| Compound | Symmetry | Method | Result |
|---|---|---|---|
| hexagonal Hf<sub>4</sub>GaC<sub>2</sub>As | P-6m2, hexagonal | DFT (r2SCAN) | E_above_hull 47 meV per atom; energy of cohesion 6.76 eV/atom; density of states at the Fermi level 0.38 per eV per atom; unrenormalised electronic heat capacity coefficient 7.12 mJ/(mol K²); ρ 11.44 g/cc; formation energy with SOC -0.957 eV/atom |
| triclinic Pd<sub>2</sub>CuZn<sub>9</sub> | P-1, triclinic | DFT (r2SCAN) | E_above_hull 76 meV per atom; energy of cohesion 2.32 eV/atom; density of states at the Fermi level 0.26 per eV per atom; unrenormalised electronic heat capacity coefficient 7.4 mJ/(mol K²); ρ 8.65 g/cc |
| tetragonal YRh<sub>2</sub>GaSi | P4/nmm, tetragonal | DFT (r2SCAN) | E_above_hull 0.0 meV per atom; energy of cohesion 5.56 eV/atom; density of states at the Fermi level 0.58 per eV per atom; unrenormalised electronic heat capacity coefficient 6.80 mJ/(mol K²); ρ 7.70 g/cc |
| rhombohedral Sr<sub>3</sub>SbO<sub>6</sub> | R-3, rhombohedral | DFT (r2SCAN) | E_above_hull 82 meV per atom; energy of cohesion 4.94 eV/atom; density of states at the Fermi level 0.52 per eV per atom; unrenormalised electronic heat capacity coefficient 12.3 mJ/(mol K²); ρ 5.16 g/cc; formation energy with SOC -2.441 eV/atom |
| Ca6As2PS | P21/c | r²SCAN+rVV10 | E_above_hull 110 meV per atom; energy of cohesion 4.04 eV/atom; density of states at the Fermi level 0.16 per eV per atom; unrenormalised electronic heat capacity coefficient 3.8 mJ/(mol K²); ρ 2.76 g/cc |
| hexagonal BaIr<sub>2</sub> | P6/mmm, hexagonal | DFT (r2SCAN) | E_above_hull 198 meV per atom; energy of cohesion 5.59 eV/atom; density of states at the Fermi level 1.01 per eV per atom; unrenormalised electronic heat capacity coefficient 7.14 mJ/(mol K²); ρ 11.15 g/cc; formation energy with SOC -0.166 eV/atom |
| orthorhombic Cr<sub>2</sub>SiB<sub>2</sub> | Cmmm, orthorhombic | DFT (r2SCAN) | E_above_hull 30 meV per atom; energy of cohesion 5.13 eV/atom; density of states at the Fermi level 0.29 per eV per atom; unrenormalised electronic heat capacity coefficient 3.35 mJ/(mol K²); ρ 5.84 g/cc |
| orthorhombic Ta<sub>2</sub>PtAl | Immm, orthorhombic | DFT (r2SCAN) | E_above_hull 86 meV per atom; energy of cohesion 6.85 eV/atom; density of states at the Fermi level 0.56 per eV per atom; unrenormalised electronic heat capacity coefficient 5.24 mJ/(mol K²); ρ 14.99 g/cc; formation energy with SOC -0.552 eV/atom |
| orthorhombic ScZrPd<sub>2</sub> | Cmcm, orthorhombic | DFT (r2SCAN) | E_above_hull 25 meV per atom; energy of cohesion 5.25 eV/atom; density of states at the Fermi level 0.71 per eV per atom; unrenormalised electronic heat capacity coefficient 6.72 mJ/(mol K²); ρ 7.86 g/cc |
| tetragonal Y<sub>5</sub>NiZn<sub>4</sub> | P4/mmm, tetragonal | DFT (r2SCAN) | E_above_hull 13 meV per atom; energy of cohesion 3.48 eV/atom; density of states at the Fermi level 0.80 per eV per atom; unrenormalised electronic heat capacity coefficient 18.8 mJ/(mol K²); ρ 5.80 g/cc |
| orthorhombic V<sub>5</sub>Mo<sub>6</sub>Al | Cmmm, orthorhombic | DFT (r2SCAN) | E_above_hull 80 meV per atom; energy of cohesion 5.16 eV/atom; density of states at the Fermi level 0.81 per eV per atom; unrenormalised electronic heat capacity coefficient 22.9 mJ/(mol K²); ρ 8.13 g/cc |
| orthorhombic Nb<sub>2</sub>PtAu<sub>2</sub> | Immm, orthorhombic | DFT (r2SCAN) | E_above_hull 38 meV per atom; energy of cohesion 5.42 eV/atom; density of states at the Fermi level 0.70 per eV per atom; unrenormalised electronic heat capacity coefficient 8.20 mJ/(mol K²); ρ 15.25 g/cc; formation energy with SOC -0.366 eV/atom |
| tetragonal Sc<sub>2</sub>AgAu | P4/mmm, tetragonal | DFT (r2SCAN) | E_above_hull 18 meV per atom; energy of cohesion 4.16 eV/atom; density of states at the Fermi level 0.66 per eV per atom; unrenormalised electronic heat capacity coefficient 6.24 mJ/(mol K²); ρ 8.37 g/cc; formation energy with SOC -0.596 eV/atom |
| tetragonal CaNi<sub>9</sub>Sn<sub>2</sub> | P4/mbm, tetragonal | DFT (r2SCAN) | E_above_hull 53 meV per atom; energy of cohesion 4.34 eV/atom; density of states at the Fermi level 0.68 per eV per atom; unrenormalised electronic heat capacity coefficient 19.2 mJ/(mol K²); ρ 8.28 g/cc; formation energy with SOC -0.130 eV/atom |
| monoclinic V<sub>3</sub>MnGa | C2/m, monoclinic | DFT (r2SCAN) | E_above_hull 100 meV per atom; energy of cohesion 4.19 eV/atom; density of states at the Fermi level 0.39 per eV per atom; unrenormalised electronic heat capacity coefficient 4.60 mJ/(mol K²); ρ 6.74 g/cc |
| cubic Ba<sub>3</sub>BiO | Pm-3m, cubic | r²SCAN+rVV10 | E_above_hull 25 meV per atom; energy of cohesion 4.17 eV/atom; density of states at the Fermi level 0.53 per eV per atom; unrenormalised electronic heat capacity coefficient 6.30 mJ/(mol K²); ρ 6.67 g/cc; formation energy with SOC -1.741 eV/atom |